Calculated properties

compound, symmetry, theory, formation enthalpy [eV/atom]
Ba6PbBi2, No. 139, r²SCAN, -0.84
FeOCl-type zirconium nitride bromide, -, r2SCAN+D4, -1.92